First-principles data

compound; space group; system; functional; computed Eg [eV]
C6Br3F3; C2/c, monoclinic; -; HSE06+D3(BJ); 4.07
AuCu2; I41/amd; (001) surface, 5.7 Å film; r2SCAN; 0.00
Cu2SiSe3; Cc, monoclinic; -; HSE06; 1.42
La2SnBr2; R-3m; -; DD-r2SCANH; 0.74
CaLa3Mg4; Pmmm; -; r2SCAN; 0.00
Sc4Ni3C5; C2/m, monoclinic; -; r2SCAN; 0.00
TiRuRh2; P4/mmm; -; HSE06; 0.00
MgHfRh2; P4/mmm, tetragonal; -; r2SCAN; 0.00